First-principles data

Task: estimate the r2SCAN+rVV10 result for La5BiSe4 [Immm].
Answer: volume-normalized absorption cross section of a small nanosphere in water (400–700 nm) 18 μm²/μm³ and volume-normalized absorption cross section of a small nanosphere in water (700–1350 nm) 23 μm²/μm³

Q: What does r2SCAN + SOC give for scandium selenide (Sc₂Se₃) [C2/m] (remark: The undoped crystal's own electrons and holes change the coefficient by 10 μV/K or more up to 10¹⁸ per cm³ at 900 K, and the second set's often at heavier doping and lower temperature too. Those values hang on the gap, and on giving electrons and holes the same relaxation time. r2SCAN usually makes a gap too narrow. HSE06 gives these bands a gap of 1.24 eV)?
A: The number density of carriers of each sign without doping at 600 K is 2.6e+16 cm⁻³ and the number density of carriers of each sign without doping at 900 K is 7.2e+17 cm⁻³.

Q: What does HSE06 give for Ag₂HgSiS₃Te [Cm] (-2% (010) biaxial strain)?
A: The d_max from Si to its first coordination shell is 2.129 Å and the out-of-plane strain ε⊥ for the (010) orientation is 2.412 %.

Q: What does r²SCAN give for intermetallic La₂Cu₃InGa₄ [P4̄m2]?
A: The avg. Bader charge (La) is 1.50 e, the avg. Bader charge (Cu) is -0.53 e, the avg. Bader charge (In) is -0.11 e and the avg. Bader charge (Ga) is -0.32 e.

Q: What does HSE06 give for an Al_Hf center in Hf₃GeO₈ [P4̄3m]?
A: The ε(1+/1−) − Ev is 1.35 eV and the Ec − ε(1+/1−) is 4.75 eV.

Task: estimate the r²SCAN result for K₂Th(BO₃)₂ [R3̄m].
Answer: EFG tensor eigenvalue Vzz for O -5.44 ×10²¹ V/m², O quadrupolar asymmetry parameter ηQ 0.83, modulus of the oxygen nuclear quadrupole coupling e²Qq/h 3.37 MHz and highest nuclear quadrupole resonance frequency of oxygen 0.917 MHz

Q: What does a hydrogen-like model (on r2SCAN's band mass) give for a Sb_Ti center in magnesium titanium nitride (MgTiN₂) [R3̄m] (remark: a hydrogen-like estimate)?
A: The donor level below the CBM is 0.00 eV and the depth of the defect's deepest level from the nearer band edge is 0.00 eV.

Task: estimate the r2SCAN+rVV10 result for AgTeS₂O₈ [C2/m].
Answer: largest local spin moment inside an integration sphere 0.25 μB

Q: What does r²SCAN give for barium titanium oxide (Ba₂Ti₁₁O₂₄) [P1]?
A: The electronic part of the relative permittivity (εel) is 5.25, the ionic dielectric constant is 43.3, the refractive index is 2.29, the birefringence δ is 0.233, the sub-bandgap reflectance is 0.154 and the electronic contribution to the polarizability is 63.0 Å³ per formula unit.

Q: What does r2SCAN0 give for Zn2Te3O8 [C2/c]?
A: The theoretical smallest valence-to-conduction band separation at the same k-point is 5.91 eV.

Q: What does r2SCAN+U give for MoO(SO₄) [P1̄] (300 K)?
A: The median vg of heat-carrying phonons along the κ_max direction is 4.2 km/s.

Task: estimate the r²SCAN result for intermetallic Sr₂PdZn₄Ga₃ [P4̄m2].
Answer: modulus of the palladium nuclear quadrupole coupling e²Qq/h 114 MHz and highest nuclear quadrupole resonance frequency of palladium 34.3 MHz

Q: What does r²SCAN give for yttrium tantalum ruthenium silicide (Y₂TaRuSi₂) [P4̄m2]?
A: The number of 4d electrons per yttrium atom in filled states is 2.1, the occupied Y 4d band centre relative to EF is -2.06 eV, the number of 5d electrons per tantalum atom in filled states is 3.9, the occupied Ta 5d band centre relative to EF is -2.73 eV, the number of 4d electrons per ruthenium atom in filled states is 7.3 and the occupied Ru 4d band centre relative to EF is -2.68 eV.

Task: estimate the r²SCAN result for the (103) surface of NdNiP2 [I-4m2].
Answer: r²SCAN adsorption energy of H -0.462 eV

Q: What does r²SCAN give for intermetallic LaNi₂Zn₁₀ [Fmmm]?
A: The shear modulus μ is 42.0 GPa, the elastic modulus is 110 GPa, the Poisson coefficient is 0.31, the volumetric mass density is 7.72 g/cm3, the hydrostatic bulk modulus is 96.6 GPa and the universal anisotropy index A^U is 0.79.

Q: What does vdW-DF3-opt2 give for strontium gallium oxide (Sr₃GaO) [Pm3̄m]?
A: The theoretical energy band gap is 0.00 eV.

Task: estimate the r2SCAN+rVV10 result for orthorhombic InS (010) covered by hexagonal La (0001).
Answer: shortest nearest-neighbour distance across the interface 2.73 Å and interfacial dipole shift -2.40 eV

Task: estimate the HSE06 result for potassium bromide (KBr₇) [Cmcm].
Answer: theoretical energy band gap 2.16 eV

Task: estimate the Meep, on r2SCAN result for Hf2ZrO [Cc] (gap: HSE06).
Answer: mask's best-focus shift between two pitches 6.6 nm and photomask dense-line image contrast 95.5 %

Task: estimate the r²SCAN result for Zn₃SeS₂ [Cc] (300 K).
Answer: lattice thermal conductivity (κl) along [100] 19 W/(m·K), LTC along the b-axis 17 W/(m·K) and phonon thermal conductivity parallel to c 19 W/(m·K)

Q: What does LDA give for Cs2MgH4 [I4/mmm] (+1.6% uniaxial strain along [100], other dimensions held)?
A: The strain energy Es is 0.485 meV/atom and the uniaxial stress (tension positive) is 0.682 GPa.

Q: What does r²SCAN give for intermetallic PrPdCd [P6̄2m]?
A: The superconducting gap parameter Δ without local 4f moments is 0.12 meV, the London penetration depth λL without 4f magnetic moments is 71 nm, the SC coherence length (4f electrons treated as nonmagnetic) is 460 nm, the electronic specific heat coefficient γ including electron-phonon enhancement is 7.4 mJ/(K² mol of formula units), the N(EF) for both spins is 0.69 per eV per atom and the plasma frequency ωp is 3.4 eV.

Q: What does r2SCAN + SOC give for electrons in Mg2ZnN2 [C2/m] (remark: The undoped crystal's own electrons and holes change the coefficient by 10 μV/K or more up to 10¹⁸ per cm³ at 900 K, and the second set's often at heavier doping and lower temperature too. Those values hang on the gap, and on giving electrons and holes the same relaxation time. r2SCAN usually makes a gap too narrow. HSE06 gives these bands a gap of 1.71 eV)?
A: The (S²σ/τ)_max at room temperature is 1.9 ×10¹⁰ W/(m K² s), the (S²σ/τ)_max at T = 600 K is 5.3 ×10¹⁰ W/(m K² s) and the (S²σ/τ)_max at T = 900 K is 9.6 ×10¹⁰ W/(m K² s).

Task: estimate the GGA-PBEsol result for intermetallic CrCd₃ [Pm3̄m] (remark: not the ground state).
Answer: net spin moment 0.93 Bohr magnetons per atom

Q: What does r2SCAN+U give for CrGeMoO₆ [P4₂nm]?
A: The C11 is 333 GPa, the C12 is 211 GPa, the C13 is 175 GPa, the C33 is 469 GPa, the C44 is 140 GPa and the C66 is 239 GPa.

Task: estimate the r2SCAN+D3(BJ)-ATM result for the (1 0 0) surface plane of indium bismuth oxide (InBiO₄) [Cmmm] (10.2 Å slab).
Answer: electron work function 7.42 eV

Task: estimate the HSE06 result for Ba3Si2P4 [C2/c].
Answer: theoretical smallest valence-to-conduction band separation at the same k-point 1.07 eV and theoretical band-gap energy (incl. SOC) 1.08 eV

Q: What does r²SCAN give for Ca2AuN [R3m] (remark: has imaginary modes)?
A: The maximum imaginary frequency in the phonon spectrum (given as negative) is -9 1/cm, the maximum phonon frequency is 498 1/cm and the highest long-wavelength LO phonon frequency ωLO is 493 1/cm.

Task: estimate the HSE06 result for NiMn₂(PO₄)₃ [C2].
Answer: magnitude of the largest Mn magnetic moment within atomic spheres 3.27 μB and magnitude of the largest Ni magnetic moment within atomic spheres 1.76 μB

Task: estimate the r²SCAN result for LaRhIrGa2 [P4/nmm].
Answer: shear modulus μ 34.1 GPa, elastic modulus 94.5 GPa, Poisson coefficient 0.38, volumetric mass density 10.1 g/cm3, hydrostatic bulk modulus 136 GPa and universal anisotropy index A^U 0.05

Task: estimate the r²SCAN result for manganese scandium sulfide (MnSc₂S₄) [C2/m].
Answer: rms displacement u_rms of Mn along [100] at T = 298 K 0.104 Å, b-axis RMS displacement of Mn at 298 K 0.117 Å, r.m.s. amplitude of thermal vibration of Mn along the c-axis at T = 298 K 0.115 Å, rms displacement u_rms of Sc along [100] at T = 298 K 0.089 Å, b-axis RMS displacement of Sc at 298 K 0.082 Å and r.m.s. amplitude of thermal vibration of Sc along the c-axis at T = 298 K 0.081 Å

Task: estimate the r2SCAN+rVV10 result for C₂H₄CuN₈O₂ (0 1 0) [P1̄] (terminated by NH over N).
Answer: surface relaxation Δz of the outer H atoms (relative to the slab center, outward positive) 0.04 Å and surface relaxation Δz of the outer N atoms (relative to the slab center, outward positive) -0.15 Å